formula; symmetry; system; functional; remark; defect formation enthalpy with the Fermi energy at midgap [eV]
chalcopyrite lithium aluminum ditelluride; -; tellurium vacancy (VTe), at the defect's most favorable μ limit; r²SCAN+rVV10 with HSE06 band edges; -; 1.97
Y6TeO12; R-3; interstitial Te, in the growth that favours it most; r²SCAN with HSE06 band edges; further charges may be stable; 5.76
HgBeSe2; Pna21; Se on Hg's site, in the growth that favours it most; r²SCAN with HSE06 band edges; -; 1.39
tungsten molybdenum selenide (W2MoSe6); P-6m2; tungsten on the molybdenum site (WMo), at the defect's most favorable μ limit; r²SCAN+rVV10 with HSE06 band edges; -; 0.01
Li5TaO5; C2/m; O vacancy, site 4i at 0.16 0 0.82, in the growth that favours it most; r²SCAN with HSE06 band edges; -; -1.06
lithium tantalum niobium oxide (Li8TaNb7O24); R3; manganese replacing lithium (MnLi), 3a site (0, 0, 0.5), most favorable growth conditions for the defect; r²SCAN with HSE06 band edges; further charges may be stable; -2.07
AuOF; R-3; C on O's site, in equilibrium with the phases into which the crystal would decompose; r²SCAN with HSE06 band edges; further charges may be stable; 6.62
Ra2In2O5; Ima2; Dy on In's site, site 4a at 0 0 0.5, in the growth that favours it most; r²SCAN with HSE06 band edges; Its formation energy is below zero at every Fermi level, so either the crystal takes up this defect in bulk, or a competing phase that would limit it isn't listed; -0.34